Calculated properties

orthorhombic BaGa2In2Sc4Sr (Amm2) by PET-OMat-S (machine-learned potential) => cell volume 568.9 Å³, number of atoms in the cell 20
rhombohedral AgF6Hf (R-3) by r2SCAN => unit-cell volume (hexagonal axes, 24 atoms) 363.3 Å³
monoclinic As2HKO6 (P2_1/c) by PBE => conventional cell volume (40 atoms) 569.7 Å³
hexagonal Ni2TeY2 (P-6m2) by PBEsol => volume of the unit cell (5 atoms) 107.3 Å³
hexagonal HfO3Zr2 (P-62c) by PBEsol => conventional cell volume (Z = 2) 149.4 Å³, volume per atom 12.45 Å³
monoclinic Co6Fe5Ti (P2/m) by EAM (force field) => unit cell volume (Z = 1) 140.7 Å³
monoclinic Pb3Se2Te (C2/m) by PET-MAD-S 1.6 (machine-learned potential) => unit cell volume (24 atoms) 755.6 Å³
rhombohedral AlAs2In6P5 (R3m) by PET-OMat-S (machine-learned potential) => cell volume (hexagonal axes) 1110 Å³, number of formula units Z 3, volume per atom 26.44 Å³
Ti2CdC (P63/mmc) by SG4 => cell volume V (Z = 2) 116.7 Å³, volume per atom 14.59 Å³
rhombohedral Ag2CaMg (R-3m) by r2SCAN => unit cell volume (hexagonal axes) 274.2 Å³, number of atoms in the cell 12
tetragonal CN2NbZr2 (I4mm) by PBE => cell volume V (12 atoms) 143.5 Å³, volume per atom 11.96 Å³
half-Heusler HfIrSb (F-43m) by r2SCAN => cell volume V (12 atoms) 249.2 Å³
Ga2AlBi3 (P-3m1) by PBE => cell volume V 161.0 Å³, number of atoms in the cell 6
monoclinic AgLaMg11 (C2/m) by r2SCAN => conventional cell volume 605.3 Å³, number of formula units Z 2, volume per atom 23.28 Å³
KCdMnF6 (Imma) by PBE+U => volume of the unit cell 563.8 Å³, number of atoms in the cell 36
Y5RuZn4 (P4/mmm) by r2SCAN => unit cell volume (Z = 1) 220.3 Å³